DFT results

[GAM] GeSi5N8 (F-43m), -1.6% uniaxial strain along [111]: energy relative to the unstrained structure = 4.953 meV atom⁻¹, uniaxial stress σ (positive in tension) = -10.97 GPa
[PET-OMAD-S (machine-learned potential)] trigonal Ta2Cr3C2N3 (P3m1), (0001)-plane biaxial strain: -2.25%, cell clamped out of plane: energy relative to the unstrained structure = 22.97 meV atom⁻¹, half-trace of the in-plane stress tensor (compression negative) = -18.72 GPa
[MACE-MPA-0 (machine-learned potential)] trigonal CdHgSSe (P3m1), ε_biax = -0.8% in the (0001) plane: energy relative to the unstrained structure = 0.843 meV atom⁻¹, half-trace of the in-plane stress tensor (compression negative) = -0.594 GPa
[r²SCAN] trigonal ordered AlP0.5Sb0.5 (P3m1), ε_biax = +1% in the (0001) plane: energy relative to the unstrained structure = 2.345 meV atom⁻¹, half-trace of the in-plane stress tensor (compression negative) = 1.498 GPa
[r²SCAN-L] Ba2LaTaO6 (R-3), +2.4% uniaxial strain along [1-100], other dimensions held (remark: doubtful: a reported test of magnetic order or of stability may not show what is said of it): energy relative to the unstrained structure = 4.705 meV atom⁻¹
[GGA-PBEsol] monoclinic Sb2SO6 (C2/c), (010)-plane biaxial strain: -2.25%, cell clamped out of plane: energy relative to the unstrained structure = 4.690 meV atom⁻¹, half-trace of the in-plane stress tensor (compression negative) = -2.725 GPa
[SevenNet-0 (machine-learned potential)] trigonal TiCo2IrSi5 (P3m1), ε_biax = +0.5% in the (0001) plane: energy relative to the unstrained structure = 0.390 meV atom⁻¹, half-trace of the in-plane stress tensor (compression negative) = 0.891 GPa
[r²SCAN] tetragonal MgZn2Se3 (I-4m2), (001)-plane biaxial strain: -3%, cell clamped out of plane: energy relative to the unstrained structure = 18.81 meV atom⁻¹, half-trace of the in-plane stress tensor (compression negative) = -4.409 GPa
[r²SCAN] rhombohedral InGa6P5As2 (R3m), uniaxial strain ∥ [11-20]: -1.5%: energy relative to the unstrained structure = 2.023 meV atom⁻¹, uniaxial stress σ (positive in tension) = -2.008 GPa
[r²SCAN+D3(BJ)-ATM] orthorhombic AlGa2NAs2 (Imm2), uniaxial strain ∥ [100]: +2.25%: energy relative to the unstrained structure = 4.717 meV atom⁻¹, uniaxial stress σ (positive in tension) = 3.715 GPa
[r²SCAN] Mg2Cd3S3Se2 (Imm2), +1% uniaxial strain along [001], other dimensions held: energy relative to the unstrained structure = 0.378 meV atom⁻¹, uniaxial stress σ (positive in tension) = 0.661 GPa
[MACE-MPA-0 (machine-learned potential)] tetragonal Pb4CdS3Se2 (I4mm), ε_biax = +0.75% in the (110) plane: energy relative to the unstrained structure = 1.032 meV atom⁻¹, half-trace of the in-plane stress tensor (compression negative) = 0.789 GPa
[MACE-MPA-0 (machine-learned potential)] monoclinic Sr2Bi2O2Se3 (C2/m), ε_biax = +1.5% in the (001) plane: energy relative to the unstrained structure = 3.131 meV atom⁻¹, half-trace of the in-plane stress tensor (compression negative) = 1.278 GPa
[MACE-MPA-0 (machine-learned potential)] rhombohedral CaNiF6 (R-3), ε_biax = +1.2% in the (11-20) plane: energy relative to the unstrained structure = 0.534 meV atom⁻¹, half-trace of the in-plane stress tensor (compression negative) = 0.493 GPa
[PET-OMat-S (machine-learned potential)] rhombohedral magnesium telluride (R3m), ε_biax = -1% in the (0001) plane: energy relative to the unstrained structure = 1.287 meV atom⁻¹, half-trace of the in-plane stress tensor (compression negative) = -0.607 GPa
[GFN1-xTB (tight binding)] AlB4N3P2 (R3m), -3% biaxial strain in the (0001) plane: energy relative to the unstrained structure = 24.14 meV atom⁻¹, half-trace of the in-plane stress tensor (compression negative) = -14.12 GPa
[PET-OMat-S (machine-learned potential)] trigonal Mn2Rh3Sb (P-3m1), (0001)-plane biaxial strain: +3%, cell clamped out of plane: energy relative to the unstrained structure = 30.44 meV atom⁻¹, half-trace of the in-plane stress tensor (compression negative) = 9.947 GPa
[MACE-MPA-0 (machine-learned potential)] orthorhombic Sr4NiPtCu2P4 (Imm2), ε_biax = +2% in the (001) plane: energy relative to the unstrained structure = 6.763 meV atom⁻¹, half-trace of the in-plane stress tensor (compression negative) = 2.493 GPa
[PET-OMAD-S (machine-learned potential)] tetragonal La2InO2 (I4/mmm), ε_biax = +1.6% in the (001) plane: energy relative to the unstrained structure = 4.897 meV atom⁻¹, half-trace of the in-plane stress tensor (compression negative) = 1.844 GPa
[GGA-PBEsol] monoclinic AuCuO (P21/m), ε_biax = -1% in the (100) plane: energy relative to the unstrained structure = 0.358 meV atom⁻¹, half-trace of the in-plane stress tensor (compression negative) = -0.351 GPa
[GGA-PBEsol] orthorhombic In2BiSbS6 (Pmn21), ε_biax = -0.75% in the (100) plane: energy relative to the unstrained structure = 0.561 meV atom⁻¹, half-trace of the in-plane stress tensor (compression negative) = -0.521 GPa
[MEAM (force field)] fcc calcium metal (Fm-3m), uniaxial strain ∥ [111]: +1.5%: energy relative to the unstrained structure = 0.765 meV atom⁻¹, uniaxial stress σ (positive in tension) = 0.374 GPa
[GGA-PBEsol] Na4RaP2 (R-3m), -2% uniaxial strain along [1-100]: energy relative to the unstrained structure = 1.916 meV atom⁻¹, uniaxial stress σ (positive in tension) = -1.192 GPa
[r²SCAN] cubic Mn2Co21B6 (Fm-3m), ε_biax = -1.5% in the (001) plane (remark: doubtful): energy relative to the unstrained structure = 1.568 meV atom⁻¹, half-trace of the in-plane stress tensor (compression negative) = -4.848 GPa